copper indium telluride (P2_12_12_1); r2SCAN+rVV10; energy above the lowest-energy combination of other phases 59 meV/atom